| crystal | symmetry | theory | result |
|---|---|---|---|
| TiWS3Se | P3m1 | PBE+D3(BJ) | unit cell volume 110.3 Å³; number of atoms in the cell 6; volume per atom 18.38 Å³ |
| MoRu | Pmma | DFT-PBEsol | unit-cell volume 57.32 Å³; number of atoms in the cell 4; volume per atom 14.33 Å³ |